Calculated properties

- TiV₂Ga₃ (space group Cmmm, #65): MACE-MPA-0 (machine-learned potential) cell volume (Z = 2) 175.4 Å³
- WPt₅Cu₄ (space group P4/mmm, #123): r²SCAN cell volume 138.3 Å³, number of atoms in the cell 10, volume per atom 13.83 Å³
- NaAl2Ge2 (space group P63/mmc): r²SCAN cell volume 216.0 Å³, number of formula units Z 2, volume per atom 21.60 Å³
- PdSiGe (space group Pmn2₁, #31): LDA cell volume (Z = 2) 97.12 Å³
- CsCl-type LiBr: PBEsol cell volume (2 atoms) 41.54 Å³
- chalcopyrite AgAlTe₂: r²SCAN cell volume 491.2 Å³, number of formula units Z 4, volume per atom 30.70 Å³
- In₂AlGaP₂As₂ (space group Pm, #6): RPBE cell volume (8 atoms) 204.5 Å³
- Se (space group P3₁21, #152): PBE+D3(BJ) cell volume 73.33 Å³, number of atoms in the cell 3, volume per atom 24.44 Å³
- MnIrNiAl (space group Pmmm, #47): MS-B86bl (remark: doubtful: it relaxed to a cell whose proportions differ from the given one's by over 8%) cell volume 51.99 Å³, number of atoms in the cell 4, volume per atom 13.00 Å³
- AgCrF₆ (space group R-3, #148): r²SCAN+U cell volume (hexagonal axes) 297.6 Å³, number of formula units Z 3
- Ca3Cd2Cu2As4 (space group P-3m1): PBEsol cell volume 230.9 Å³, number of atoms in the cell 11
- Li₃HF₂ (space group P-3m1, #164): PET-MAD-S 1.6 (machine-learned potential) cell volume 47.84 Å³, number of formula units Z 1